DFT results

We ran DFT (r2SCAN) on a dilute Te dopant in Mn-Pd compound Mn<sub>11</sub>Pd<sub>21</sub> [P4/mmm] (remark: it replaces Pd; with a chemical potential of -0.24 eV for the replaced atom) and found that its enthalpy of dissolution of the solute from its elemental form is -1.00 eV.

We ran DFT (r2SCAN) on a dilute Sr solute in Zr5Sb3S [P63/mcm] (remark: it replaces Zr; with a chemical potential of -0.96 eV for the replaced atom) and found that its enthalpy of dissolution of the solute from its elemental form is -0.53 eV.

We ran DFT (r2SCAN) on a dilute Sc dopant in La-Ru-In compound La<sub>9</sub>Ru<sub>4</sub>In<sub>5</sub> [I4/mmm] (remark: it replaces La; with a chemical potential of -0.54 eV for the replaced atom) and found that its enthalpy of dissolution of the solute from its elemental form is -0.15 eV.

We ran DFT (r2SCAN) on a dilute Cu dopant in Mg-Ag-In compound MgAg<sub>2</sub>In [Fm-3m] (remark: it replaces Ag; with a chemical potential of -0.16 eV for the replaced atom) and found that its enthalpy of dissolution of the solute from its elemental form is 0.09 eV.